1. CoKCsCl4 (space group P21/m): r2SCAN+U+rVV10 electron density of states mass 17 m_e, effective density of conduction states at 300 K 1.8e+21 per cm³, distance to the next conduction band of its spin 0.02 eV, hole mass 12 m_e, hole density of states mass 11 m_e, effective density of valence states at 300 K 9.2e+20 per cm³